First-principles data

When AuCTi₂ (R3̄m) is calculated with SOGGA, the unit cell volume (hexagonal axes, 12 atoms) is 160.7 Å³.